NbRh₂Pd in P4/mmm, tetragonal / r²SCAN / main component Vzz of the EFG tensor at Nb -0.74 ×10²¹ V/m² / ηQ(Nb) 0.00 / magnitude of the Nb quadrupole coupling constant 5.75 MHz / maximum niobium nuclear quadrupole resonance (NQR) frequency 0.959 MHz / main component Vzz of the EFG tensor at Rh -4.42 ×10²¹ V/m² / ηQ(Rh) 0.36